Simulation summary

* La3Mg2Co (Cmmm, No. 65): r2SCAN permittivity at 633 nm (ε1) -8.7, permittivity at 633 nm (ε2) 19
* Hf3Sn (I4/mmm, No. 139): r2SCAN permittivity at 633 nm (ε1) 2.0, permittivity at 633 nm (ε2) 18